Simulation summary

| crystal | symmetry | theory | mean free path of electrons at 300 K [nm] |
|---|---|---|---|
| B2 ZrRu | Pm-3m, cubic | phonons alone in PBEsol, at 300 K | 32.1 |
| MgZr2N3 | I4/mmm, tetragonal | phonons alone in PBEsol, at 300 K | 8.5 |
| ScTaC2 | R-3m | phonons alone in PBEsol, at 300 K | 17.4 |
| Hf2BN | R-3m | phonons alone in PBEsol, at 300 K | 13.8 |
| delta′-Ti2N | - | phonons alone in PBEsol, at 300 K | 6.5 |
| Ni2TiAl | Fm-3m, cubic | phonons alone in PBEsol, at 300 K | 2.5 |
| ScSiH | Cmcm, orthorhombic | phonons alone in r²SCAN, at 300 K | 13.8 |
| Sc2N | R-3m, rhombohedral | phonons alone in r²SCAN, at 300 K | 4.4 |